With r²SCAN, we obtain for Ru2Ca5N6 (C2/c, #15) a magnetic moment of 0.00 μB per formula unit.

Calculations on YBO3 (R-3c, #167) with HSE yield a magnetic moment of 0.00 μB per formula unit.

Calculations on Ba2Ca2MnCoN4 (Cm) with WC (remark: another spin order may be lower) yield a magnetic moment of 3.00 μB per formula unit.

With HSE, we obtain for AgTlS2 (Pmc21, #26) a magnetic moment of 0.00 μB per formula unit.

Calculations on FeBa9O10 (P-3m1, #164) with r²SCAN+U yield a magnetic moment of 0.00 μB per formula unit.

Calculations on InPb2LiSe4 (C2/m, #12) with r²SCAN+rVV10 yield a magnetic moment of 0.00 μB per formula unit.

With r²SCAN+rVV10, we obtain for RbGe3AsS5 (P1, #1) a magnetic moment of 0.00 μB per formula unit.

With r²SCAN, we obtain for LiAg24Ca7F48 (Cmm2) (remark: the magnetic order is undecided) a magnetic moment of 1.00 μB per formula unit.

Calculations on Mg14FeSnSi8O32 (P-1) with r²SCANh (remark: the magnetic order is undecided) yield a magnetic moment of 4.00 μB per formula unit.

With r²SCAN+rVV10, we obtain for YInSe3 (R3m) a magnetic moment of 0.00 μB per formula unit.

Calculations on RuHfCa2O6 (I4/m, #87) with GGA-PBE (remark: another spin order may be lower) yield a magnetic moment of 2.00 μB per formula unit.

With r²SCAN+rVV10, we obtain for Rb2Pb3O7 (C2/m) a magnetic moment of 0.00 μB per formula unit.